DFT results

Ga5OsU [P4/mmm] | r2SCAN meta-GGA | calculated band gap with spin-orbit coupling 0.00 eV
Pt3Ge2 [Cmcm] | r2SCAN meta-GGA | calculated band gap with spin-orbit coupling 0.00 eV